DFT results

| Crystal | Space group | Theory | Remark | M_tot per f.u. [μB] |
|---|---|---|---|---|
| Al3TaW3N8 (aluminum tantalum tungsten nitride) | #194 | r2SCAN meta-GGA | - | 0.00 |
| LiMg6FeO8 (lithium magnesium iron oxide) | #123 | r2SCAN meta-GGA | another spin order may be lower | 4.99 |
| NbFe3B2 (niobium iron boride) | #191 | DFT (PBE) | - | 2.7 |
| MnCl2 (manganese chloride) | #12 | DFT (PBE) | - | 0.00 |
| Bi4Sb3Br21 | #146 | r2SCAN+rVV10 | - | 0.00 |
| NiPd3O8 (nickel palladium oxide) | #12 | r2SCAN meta-GGA | the magnetic order is undecided | 0.00 |
| NbV2Sn6 intermetallic | #21 | r2SCAN meta-GGA | another spin order may be lower | 3.00 |
| AuAlSe2 (gold aluminum selenide) | #122 | DFT (PBE) | - | 0.00 |
| V2SnO6 | P-31m | DFT-LDA | - | 1.56 |
| K2ScCrSe4 | P2/m | r2SCAN+rVV10 | - | 0.00 |
| Ni6CoMn8O23F | #1 | r2SCAN meta-GGA | - | 6.00 |
| Hf2W3Ru | R-3m | r2SCAN meta-GGA | - | 0.00 |
| CoAgRu intermetallic | #107 | DFT (PBEsol) | - | 0.17 |
| Sc4CF6 | #137 | r2SCAN meta-GGA | - | 0.00 |
| CuHf3Se6 | P-31m | r2SCAN meta-GGA | - | 0.00 |
| ZnHf(BO3)2 | R-3 | HSE06 hybrid DFT | - | 0.00 |
| FeRh4Ge2 (iron rhodium germanide) | #139 | r2SCAN meta-GGA | the magnetic order is undecided | 4.14 |
| NbRh5Se | P4/mmm | r2SCAN meta-GGA | - | 0.00 |
| Ca4BiBr5 (calcium bismuth bromide) | #65 | r2SCAN+rVV10 | - | 0.00 |
| CrSb3Se8 | #166 | revTPSS | another spin order may be lower | 2.11 |
| KTiS2 (potassium titanium sulfide) | #166 | SCAN | other calculations of this phase find no net moment | 1.0 |
| Ta2Si3Te | #63 | r2SCAN+rVV10 | - | 0.00 |
| Li2BaGeO4 | I-42m | HSE06+D3 | - | 0.00 |
| CaY2Te4 (calcium yttrium telluride) | #227 | r2SCAN meta-GGA | - | 0.00 |